DFT results

Crystal & Symmetry & Functional & Result \\
\hline
Na3LuSb2F12 & Pc & r2SCAN & cell volume V (36 atoms) 465.5 Å³ \\
Zr$_2$AuP & R$\bar{3}$m & r2SCAN & unit cell volume (hexagonal axes, Z = 3) 240.5 Å³; volume per atom 20.04 Å³ \\
LaTe$_2$S & Cmcm & optB88-vdW & unit-cell volume (Z = 4) 474.2 Å³ \\
TaN$_2$H & Pnma & r2SCAN+D4 & unit cell volume (16 atoms) 136.3 Å³ \\